Task: estimate the DFT (r2SCAN) result for Tl4AsP3S8Se8 in C2.
Answer: mean distance between the thallium site and the 4 closest atoms 2.650 Å